According to PBE+U, Na₂NiOsO₆ in P2₁/c has a cell volume of 228.4 Å³ and a number of atoms in the cell of 20.
At the DFT-r2SCAN level, β-nickel pyroarsenate in C2/m shows a cell volume of 253.4 Å³ and a number of formula units Z of 2.
According to HISS, Ta₂W₃Co₄ in P-3m1 has a cell volume of 130.4 Å³ and a number of formula units Z of 1.
At the r²SCAN+D3 level, RbSbAsF₇ in P1 shows a cell volume of 173.9 Å³ and a number of atoms in the cell of 10.
According to DFT-r2SCAN, HgBe₃S₃Se in R3m has a cell volume (hexagonal axes) of 422.7 Å³ and a number of formula units Z of 3.
According to PET-MAD-S 1.6 (machine-learned potential), aluminum fluoride in R-3m has a cell volume (hexagonal axes, Z = 3) of 139.8 Å³.
According to PET-MAD-S 1.6 (machine-learned potential), half-Heusler NbIrGe has a cell volume of 217.5 Å³, a number of formula units Z of 4 and a volume per atom of 18.12 Å³.
At the DFT-r2SCAN level, YCuP in I4₁md shows a cell volume of 210.2 Å³ and a number of formula units Z of 4.
At the PET-OMat-S (machine-learned potential) level, V₁₁Co in Immm shows a cell volume (24 atoms) of 314.4 Å³.
According to DFT-PBEsol, KO₂Cl in C2/c has a cell volume (16 atoms) of 331.3 Å³.
According to SevenNet-l3i5 (machine-learned potential), TiNb₃CN₃ in Pm-3m has a cell volume of 86.38 Å³, a number of atoms in the cell of 8 and a volume per atom of 10.80 Å³.
According to DFT (LDA), Pt₅Al in P4/mmm has a cell volume of 87.15 Å³, a number of formula units Z of 1 and a volume per atom of 14.53 Å³.
According to DFT-HSE06, RuCu4Al5 in C2/m has a cell volume of 283.7 Å³ and a number of atoms in the cell of 20.
At the DFT-PBEsol level, V4InGaC2 in P-6m2 shows a cell volume of 98.26 Å³, a number of atoms in the cell of 8 and a volume per atom of 12.28 Å³.
According to SCAN, Hf₃Sn in Pm-3m has a cell volume of 84.17 Å³ and a number of formula units Z of 1.
According to DFT-HSE06, VWIrRh₅ in Amm2 has a cell volume of 217.3 Å³ and a number of formula units Z of 2.
According to PET-OMat-S (machine-learned potential), BePbCd2S4 in I-42m has a cell volume (16 atoms) of 386.9 Å³.
According to DFT-r2SCAN, ErNiAl4 in Cmcm has a cell volume (Z = 4) of 402.5 Å³ and a volume per atom of 16.77 Å³.
At the rVV10 level, Ti₃Pt in Pm-3n shows a cell volume of 130.0 Å³ and a number of atoms in the cell of 8.
At the SevenNet-0 (machine-learned potential) level, Ti3SnO8 in P2 shows a cell volume (12 atoms) of 132.0 Å³.
At the PET-MAD-S 1.6 (machine-learned potential) level, CdZn3Se4 in P-43m shows a cell volume of 193.4 Å³, a number of formula units Z of 1 and a volume per atom of 24.17 Å³.
According to DFT-r2SCAN, Ti₄Mg₃ in P6/mmm has a cell volume of 131.0 Å³ and a number of formula units Z of 1.
According to SevenNet-0 (machine-learned potential), MgZn₄O₅ in I-4m2 has a cell volume of 247.9 Å³ and a number of atoms in the cell of 20.
At the DFT-PBE level, Ge₅STe₄ in I4/mmm shows a cell volume of 519.1 Å³ and a number of formula units Z of 2.